Simulation summary

- InN5Sc3Y (space group R3m, No. 160): PBE unit cell volume (hexagonal axes, Z = 3) 373.9 Å³
- Ni2PdPtSi4 (space group Pm, No. 6): SevenNet-l3i5 (machine-learned potential) volume of the unit cell 109.1 Å³, number of atoms in the cell 8
- SnGe9 (space group R3m): PBE volume of the conventional unit cell (hexagonal axes, 30 atoms) 761.3 Å³
- CoPSe (space group P213): r²SCAN unit-cell volume 173.7 Å³, number of atoms in the cell 12
- MoNiTi2 (space group P4/mmm, No. 123): HSE06 unit cell volume 58.19 Å³, number of atoms in the cell 4
- β-quartz germania: rigid-ion Morse (force field) cell volume V 153.8 Å³, number of atoms in the cell 9
- La2PS (space group R-3m, No. 166): r²SCAN volume of the conventional unit cell (hexagonal axes, Z = 6) 641.8 Å³, volume per atom 26.74 Å³
- fluorite-type platinum dialuminide: EAM (force field) volume of the conventional unit cell (Z = 4) 202.8 Å³, volume per atom 16.90 Å³
- F4MnPd (space group Cmmm, No. 65): PBEsol volume of the conventional unit cell (12 atoms) 158.2 Å³, volume per atom 13.18 Å³
- IO4PY4 (space group C2/m, No. 12): MACE-MPA-0 (machine-learned potential) conventional cell volume 374.1 Å³, number of atoms in the cell 20
- Mg3STe2 (space group Imm2, No. 44): B1WC unit cell volume 347.8 Å³, number of formula units Z 2
- As3Cd2RbZn2 (space group P-4m2, No. 115): PBE0 volume of the conventional unit cell (8 atoms) 201.8 Å³
- CoMo (space group R-3m, No. 166): N12 (remark: not the ground state) volume of the conventional unit cell (hexagonal axes) 77.57 Å³, number of formula units Z 3
- CaSiTeO6 (space group P312): TPSS cell volume 109.0 Å³, number of formula units Z 1
- In3O6W (space group P4mm, No. 99): r²SCAN unit-cell volume (30 atoms) 480.0 Å³
- B2 nickel monoaluminide: HSE06+D3 cell volume V 22.48 Å³, number of formula units Z 1